With rev-vdW-DF2, we obtain for shandite-type In₂Ni₃Se₂ a cell volume V (hexagonal axes, Z = 3) of 361.9 Å³ and a volume per atom of 17.23 Å³. With DFT-r2SCAN, we obtain for Al₃ZnCuSb₄ [P4̄2m] a cell volume V of 236.8 Å³ and a number of formula units Z of 1. With DFT-r2SCAN, we obtain for NbTa₂TiC₄ [Pmm2] a cell volume V of 87.40 Å³, a number of formula units Z of 1 and a volume per atom of 10.93 Å³. Calculations on PdMnRb₂F₆ [P4/mmm] with r²SCAN+U yield a cell volume V of 155.6 Å³ and a number of atoms in the cell of 10. Calculations on Rb4Au3I7 [R3m] with DFT-PBE yield a cell volume V (hexagonal axes) of 2976 Å³ and a number of formula units Z of 3. Calculations on CdHgSb2S4Cl2 [Pmn21] with DFT-PBE yield a cell volume V (20 atoms) of 497.7 Å³ and a volume per atom of 24.89 Å³. With DFT-r2SCAN, we obtain for Zn₃Ni₁₂V [P4/mmm] a cell volume V (16 atoms) of 175.4 Å³. With PBE0+SOC, we obtain for BiGaCd₂O₆ [R3] a cell volume V (hexagonal axes) of 363.0 Å³ and a number of formula units Z of 3. Calculations on Ni₉Sm₄Ge₂Si₃ [R3̄m] with DFT-PBE yield a cell volume V (hexagonal axes, Z = 3) of 826.7 Å³. With DFT-r2SCAN, we obtain for CdAgY₂ [P4/mmm] a cell volume V of 99.80 Å³, a number of formula units Z of 1 and a volume per atom of 24.95 Å³. With DFT-PBEsol, we obtain for Al₃Rh₂Ti [P4/mmm] a cell volume V (6 atoms) of 84.35 Å³. With DFT (LDA), we obtain for ZnCdTe₂ [P4̄m2] a cell volume V of 236.5 Å³ and a number of formula units Z of 2.